Bi2PdO4 (space group P4/ncc), at 300 K / DFT-r2SCAN / frequency ω at which the normalized cumulative κL reaches 50%: 35 cm^-1 / frequency ω at which the normalized cumulative κL reaches 90%: 116 cm^-1
MgTiN2 (space group Pnma), at 300 kelvin / DFT-r2SCAN / frequency ω at which the normalized cumulative κL reaches 50%: 91 cm^-1 / frequency ω at which the normalized cumulative κL reaches 90%: 276 cm^-1
chalcopyrite-type CuPN2, at 300 kelvin / DFT-r2SCAN / frequency ω at which the normalized cumulative κL reaches 50%: 51 cm^-1 / frequency ω at which the normalized cumulative κL reaches 90%: 276 cm^-1
Nb3SeBr7 (space group P3m1), at 600 kelvin / r²SCAN+rVV10 / frequency ω at which the normalized cumulative κL reaches 50%: 37 cm^-1 / frequency ω at which the normalized cumulative κL reaches 90%: 77 cm^-1